With r²SCAN+rVV10, we obtain for Cs₂KZn₃As₃ [P6₃/mmc] a ρ_calc of 4.70 g/cm³, a decomposition energy (negative if stable) of 0 meV per atom and a cohesion energy of 2.44 eV atom⁻¹. Calculations on NaSnCl3 [R-3] with DFT-r2SCAN yield a ρ_calc of 2.80 g/cm³, a decomposition energy (negative if stable) of 49 meV per atom and a cohesion energy of 3.11 eV atom⁻¹. With DFT-r2SCAN, we obtain for TiVB₄ [Pmmm] (NM calculation) a ρ_calc of 4.84 g/cm³, a cohesion energy of 6.62 eV atom⁻¹ and a density of states at the Fermi level of 0.34 per eV per atom. Calculations on CdZn2Sb2 [P-3m1] with DFT-r2SCAN yield a ρ_calc of 6.704 g/cm³, a mean nearest-neighbour (NN) spacing of 2.796 angstrom, a unit cell dimension a of 4.321 angstrom, a lattice constant c of 7.457 angstrom and an average Cd-site bond length (6 nearest neighbors) of 3.081 angstrom. Calculations on Y₃ScH₄ [Fm3̄m] with DFT-r2SCAN yield a ρ_calc of 4.06 g/cm³, a cohesion energy of 3.78 eV atom⁻¹ and a density of states at the Fermi level of 0.475 per eV per atom. With DFT-r2SCAN, we obtain for YPtZn₂ [Cmcm] a ρ_calc of 9.46 g/cm³. With r²SCAN+rVV10, we obtain for thoreaulite (SnTa₂O₆) a ρ_calc of 8.31 g/cm³, a decomposition energy (negative if stable) of -31 meV per atom and a cohesion energy of 6.93 eV atom⁻¹. Calculations on VFe3 [Fm-3m] with DFT-r2SCAN yield a ρ_calc of 7.50 g/cm³, a decomposition energy (negative if stable) of 4 meV per atom, a cohesion energy of 4.77 eV atom⁻¹ and a density of states at the Fermi level of 0.49 per eV per atom. With DFT-r2SCAN, we obtain for CaZnGe [P6̄m2] a ρ_calc of 4.52 g/cm³, a decomposition energy (negative if stable) of 19 meV per atom, a cohesion energy of 3.08 eV atom⁻¹ and a density of states at the Fermi level of 0.27 per eV per atom. Experiment gives Fe3Se4 (monoclinic, pseudo NiAs type, C2/m) a density of 6.52 g/cm³ (powder, 293 K, X-ray density from cell, neutron diffraction). With DFT-PBE, we obtain for triiron tetraselenide [Pmm2] a ρ_calc of 4.67 g/cm³, a decomposition energy (negative if stable) of 93 meV per atom, a cohesion energy of 3.85 eV atom⁻¹ and a density of states at the Fermi level of 0.40 per eV per atom. Calculations on KLi2DyI6 [R3] with r²SCAN+rVV10 yield a ρ_calc of 4.37 g/cm³. Calculations on Rb₂ZrSe₃ [Cmcm] with r²SCAN+rVV10 yield a ρ_calc of 4.07 g/cm³ and a cohesion energy of 4.21 eV atom⁻¹. With DFT-r2SCAN, we obtain for BaSrHg [I4mm] a ρ_calc of 5.60 g/cm³ and a cohesion energy of 1.85 eV atom⁻¹. With DFT-r2SCAN, we obtain for LaYIO₆Cl [P2/c] a ρ_calc of 5.24 g/cm³ and a cohesion energy of 4.92 eV atom⁻¹. With r²SCAN+rVV10, we obtain for HgUO₄ [Cmmm] a ρ_calc of 9.21 g/cm³, a decomposition energy (negative if stable) of -2 meV per atom and a cohesion energy of 5.34 eV atom⁻¹. Calculations on CsPt2Au [P63/mmc] with DFT-r2SCAN yield a ρ_calc of 10.27 g/cm³, a decomposition energy (negative if stable) of 15 meV per atom, a cohesion energy of 4.09 eV atom⁻¹ and a density of states at the Fermi level of 0.41 per eV per atom. With DFT-r2SCAN, we obtain for CaPt₆B₃ [P3m1] a ρ_calc of 13.15 g/cm³, a cohesion energy of 5.99 eV atom⁻¹ and a density of states at the Fermi level of 0.39 per eV per atom. Calculations on Na₂Ag₂F₉ [C2] with DFT-r2SCAN yield a ρ_calc of 3.89 g/cm³, a decomposition energy (negative if stable) of 66 meV per atom and a cohesion energy of 2.90 eV atom⁻¹. With r²SCAN+rVV10, we obtain for Fr₄CdP₂ [Pnnm] a ρ_calc of 5.51 g/cm³ and a decomposition energy (negative if stable) of 57 meV per atom. When La2Si2O7 (P21/c) is measured, the density is 4.61 g/cm³ (type G (pseudo-orthorhombic, P21/n), powder, 293 K, pycnometer). Calculations on G-type lanthanum disilicate with DFT-r2SCAN yield a ρ_calc of 4.69 g/cm³, a decomposition energy (negative if stable) of 5 meV per atom and a cohesion energy of 6.86 eV atom⁻¹. With r²SCAN+rVV10, we obtain for Cs₂SiH₂Cl₄ [I4/mmm] a ρ_calc of 2.89 g/cm³, a decomposition energy (negative if stable) of 16 meV per atom and a cohesion energy of 3.26 eV atom⁻¹. With DFT-r2SCAN, we obtain for Ca₂Pd₆B [P4/mmm] a ρ_calc of 8.36 g/cm³, a decomposition energy (negative if stable) of 64 meV per atom, a cohesion energy of 4.52 eV atom⁻¹ and a density of states at the Fermi level of 0.20 per eV per atom. Calculations on Ba₂MnF₆ [I4/mmm] with r²SCAN+U yield a ρ_calc of 5.18 g/cm³ and a decomposition energy (negative if stable) of 23 meV per atom. Experimentally, TlSr2I5 (P21/c) has a density of 5.3 g/cm³ (single crystal, Eu-doped). Calculations on TlSr₂I₅ [I4/mcm] with DFT-PBE yield a ρ_calc of 5.13 g/cm³, a decomposition energy (negative if stable) of 51 meV per atom and a cohesion energy of 2.89 eV atom⁻¹.